Calculated properties

At the r²SCAN level, MnY₃Te [P2₁/m] (remark: With all its spins parallel, the crystal lies 150 meV per spin above this order in r2SCAN+rVV10, which is far less than in the model. So its spins don't follow the model, and none of these values can be relied on) shows a site-averaged Mn spin moment (incl. induced contributions) of 2.38 Bohr magnetons.
According to r²SCAN, Cu₂Rh [P3̄m1] has a site-averaged Rh spin moment (incl. induced contributions) of 0.39 Bohr magnetons.
According to r²SCAN, Ba2TmReO6 [Fm-3m] has a site-averaged Re spin moment (incl. induced contributions) of 1.98 Bohr magnetons.
According to r2SCAN+rVV10, MnK₄As₂S₈ [P2/c] has a site-averaged Mn spin moment (incl. induced contributions) of 5 Bohr magnetons.
At the r²SCAN level, La4CoPd [C2/c] shows a site-averaged Co spin moment (incl. induced contributions) of 0.58 Bohr magnetons.
At the r2SCAN+U level, RaFe₂P₄O₁₄ [P1̄] shows a site-averaged Fe spin moment (incl. induced contributions) of 5 Bohr magnetons.
According to r²SCAN, RhPd2Pt5 [Fmmm] has a site-averaged Rh spin moment (incl. induced contributions) of 1.22 Bohr magnetons and a site-averaged Pd spin moment (incl. induced contributions) of 0.34 Bohr magnetons.
According to r²SCAN, double perovskite Mn₂PrBaO₆ has a site-averaged Mn spin moment (incl. induced contributions) of 3.49 Bohr magnetons.
According to r²SCAN, CdHg₂Ti [P4/mmm] has a site-averaged Ti spin moment (incl. induced contributions) of 1.5 Bohr magnetons.
According to r²SCAN, AgB₃F₁₂ [R3c] has a site-averaged Ag spin moment (incl. induced contributions) of 2 Bohr magnetons.
According to r²SCAN, MnZn₃S₄ [P3m1] has a site-averaged Mn spin moment (incl. induced contributions) of 4.84 Bohr magnetons.